First-principles data

Task: estimate the DFT-PBEsol result for InAlS3 (Cc, no. 9).
Answer: cell volume 472.2 Å³, number of formula units Z 4 and volume per atom 23.61 Å³

Q: What does DFT-PBE give for rocksalt titanium mononitride?
A: The cell volume V is 76.73 Å³, the number of formula units Z is 4 and the volume per atom is 9.591 Å³.

Q: What does DFT (LDA) give for Cs2HgIBr3 (Immm, no. 71)?
A: The unit cell volume is 555.0 Å³ and the number of formula units Z is 2.

Task: estimate the r²SCAN+rVV10 result for Ag5AlS4 (P21, no. 4).
Answer: volume of the conventional unit cell (Z = 2) 403.6 Å³ and volume per atom 20.18 Å³

Task: estimate the DFT-PBE result for GaIn2BN4 (Pm, no. 6).
Answer: cell volume (8 atoms) 98.88 Å³ and volume per atom 12.36 Å³

Q: What does DFT-r2SCAN give for ZrAu9 (C2/m, no. 12)?
A: The unit cell volume (20 atoms) is 357.0 Å³.

Q: What does DFT-PBEsol give for TiMo (Cmmm, no. 65)?
A: The volume of the conventional unit cell is 61.52 Å³ and the number of formula units Z is 2.

Q: What does r²SCAN+rVV10 give for BaLaThCu3Sb4 (I212121, no. 24)?
A: The unit cell volume (Z = 4) is 974.8 Å³ and the volume per atom is 24.37 Å³.

Q: What does PET-OMat-S (machine-learned potential) give for TiNbMoN3 (Imm2, no. 44)?
A: The unit cell volume is 123.2 Å³ and the number of formula units Z is 2.

Task: estimate the PBE0 result for LiNbRhGa (F-43m).
Answer: conventional cell volume 224.5 Å³ and number of atoms in the cell 16

Task: estimate the DFT-r2SCAN result for Zr2NiAl3 (R-3m).
Answer: cell volume V (hexagonal axes) 298.3 Å³, number of atoms in the cell 18 and volume per atom 16.57 Å³

Task: estimate the r²SCAN+rVV10 result for InTaO3 (R-3, no. 148).
Answer: unit cell volume (hexagonal axes, Z = 6) 506.4 Å³ and volume per atom 16.88 Å³

Task: estimate the r²SCAN+rVV10 result for SrRh2 (Fd-3m, no. 227).
Answer: volume of the unit cell (24 atoms) 449.3 Å³

Task: estimate the rigid-ion Morse (force field) result for orthorhombic perovskite BTO (remark: doubtful).
Answer: unit cell volume (10 atoms) 128.2 Å³ and volume per atom 12.82 Å³

Q: What does DFT-r2SCAN give for Ba2NiGe3 (Fmmm, no. 69)?
A: The unit-cell volume is 1260 Å³ and the number of atoms in the cell is 48.

Q: What does DFT-PBE give for Zr4C3N (R-3m, no. 166)?
A: The unit-cell volume (hexagonal axes, Z = 3) is 307.1 Å³.

Task: estimate the r²SCAN+rVV10 result for YbSiBr6 (P-3).
Answer: volume of the unit cell 1720 Å³, number of atoms in the cell 48 and volume per atom 35.83 Å³

Task: estimate the DFT-r2SCAN result for Tb3Ir3Ga8 (Immm, no. 71).
Answer: unit cell volume 502.3 Å³ and number of formula units Z 2

Q: What does DFT-PBEsol give for CSe2 (carbon diselenide) (Ima2, no. 46)?
A: The unit cell volume (Z = 8) is 565.6 Å³.

Task: estimate the mBEEF result for NbGe2 (I4/mmm).
Answer: volume of the unit cell (6 atoms) 95.30 Å³

Task: estimate the r²SCAN+rVV10 result for LaNi4Pt (Cmmm).
Answer: volume of the unit cell 176.4 Å³, number of atoms in the cell 12 and volume per atom 14.70 Å³

Q: What does DFT-PBEsol give for MoSi3C4 (P3m1, no. 156)?
A: The conventional cell volume is 87.21 Å³, the number of atoms in the cell is 8 and the volume per atom is 10.90 Å³.

Task: estimate the DFT-r2SCAN result for VPdPtAu (P4mm, no. 99).
Answer: unit cell volume (4 atoms) 61.48 Å³ and volume per atom 15.37 Å³

Task: estimate the DFT-r2SCAN result for Li2AlB5O10 (P21/c, no. 14).
Answer: conventional cell volume 743.0 Å³, number of atoms in the cell 72 and volume per atom 10.32 Å³

Q: What does DFT-PBEsol give for MgMnTe2 (Cm, no. 8)?
A: The cell volume is 251.1 Å³ and the number of formula units Z is 2.

Task: estimate the DFT-r2SCAN result for Ba3Tb8CdPd4O20 (I4).
Answer: cell volume V 1002 Å³ and number of formula units Z 2

Task: estimate the DFT-PBEsol result for Ti3Al (trititanium aluminide) (Pmmn, no. 59).
Answer: unit cell volume (8 atoms) 129.4 Å³ and volume per atom 16.17 Å³

Task: estimate the DFT-PBE result for simple cubic antimony.
Answer: unit cell volume (1 atom) 30.25 Å³

Task: estimate the rSCAN result for Pb2SSe (P-4m2, no. 115).
Answer: volume of the unit cell (8 atoms) 302.2 Å³

Q: What does r²SCAN+U give for Na2PuF6 (Immm, no. 71)?
A: The conventional cell volume (Z = 2) is 244.4 Å³.

Task: estimate the rSCAN result for TaMoN (P4/nmm, no. 129).
Answer: volume of the conventional unit cell (6 atoms) 74.07 Å³

Q: What does HSE06+D3 give for Ba2PbI6 (P-62m, no. 189)?
A: The cell volume (Z = 1) is 335.6 Å³ and the volume per atom is 37.29 Å³.